cubic Si7C (P-43m, cubic) by r2SCAN + spin-orbit coupling (remark: The undoped crystal's own electrons and holes change the coefficient by 10 μV/K or more up to 10²⁰ per cm³ at 300 K, up to 10²⁰ at 600 K and up to 10²⁰ at 900 K, and the second set's often at heavier doping and lower temperature too. Those values hang on the overlap, and on giving electrons and holes the same relaxation time. r2SCAN can close a real gap. HSE06 gives these bands a gap of 0.20 eV) => ni(300 K) 4.8e+19 cm⁻³, ni(600 K) 6.4e+19 cm⁻³, ni(900 K) 9.4e+19 cm⁻³
alpha-Ta5Si3 by r2SCAN meta-GGA => calculated E_gap 0.00 eV [experimental value: band gap 0 eV (metallic, no gap)]
orthorhombic AlCdSbTe (Pmn2_1, orthorhombic) by DD-RSH-CAM with spin-orbit coupling => offset of the lowest direct gap above the band gap calculated with DD-RSH-CAM 0.00 eV
orthorhombic Ni3Sc2 (Cmce, orthorhombic) by r2SCAN meta-GGA => bulk modulus K 130 GPa
HoNbO4 (C2/c) by r2SCAN meta-GGA => highest infrared-active longitudinal optical mode frequency 845 cm⁻¹
orthorhombic PdRhLa2B2N2 (C222, orthorhombic) by r2SCAN meta-GGA => average DOS within approximately ±0.4 eV of the Fermi level 0.299 states/eV per atom, energy per atom referenced to the P-4m2 atomic arrangement -5.805 meV atom⁻¹
skippenite (Bi2TeSe2) (R-3m, rhombohedral), Te self-interstitial (Te_i) by r2SCAN+rVV10 with HSE06 band edges (remark: further charges may be stable) => (0/4+) charge transition level above the VBM 0.60 eV, (0/4+) charge transition level below the CBM 0.59 eV
ZrSi2 on ZnTe(001) by r2SCAN with HSE06 band edges (remark: this method failed a lab check: a barrier's change between two contacts on one III–V crystal; this method failed a lab check: a barrier's change between two nitrides or other such compounds on Si or Ge) => barrier height ΦBn 0.62 eV, barrier height ΦBp 1.34 eV
tetragonal YFrS4 (P4/nbm, tetragonal) by r2SCAN+rVV10 => ΔEf -1.44 eV per atom
hexagonal VScB4 (P6/mmm, hexagonal) by r2SCAN meta-GGA => bulk modulus K 240 GPa
tetragonal LaCaSeS (P4mm, tetragonal) by HISS => average volume per atom 25.9 Å³ per atom
rhombohedral In6AsO12 (R-3, rhombohedral) by r2SCAN meta-GGA => As quadrupolar coupling magnitude 5.56 MHz, highest NQR transition frequency for As 2.78 MHz